Computed values

- Mg3NiO4 [Pm-3m], u: 5.0, double counting: following, bands: r2scan, kelvin: 600: r2SCAN+DMFT at 600 K with U = 5 eV magnetic-ion PDOS normalized to the total DOS at the poorer DMFT gap edge (0 when the gap is absent or determined by a wide band) 59 %
- P63/mmc Ti(10-11) on P4mm BaTiO3(100): r2SCAN+rVV10 shortest interatomic distance across the interface 2.00 Å, interfacial dipole shift -0.30 eV
- FePS [P21/c]: r²SCAN band gap pressure coefficient 9.3 meV/GPa, calculated derivative of the band gap with respect to ln V -1.57 eV, calculated hydrostatic deformation potential of the lowest direct gap (dE/d ln V) -2.37 eV, bulk modulus −V(∂P/∂V) 169 GPa
- Li7TaO6 [R3], +1.2% uniaxial strain along [0001]: QSGW calculated band gap 8.2 eV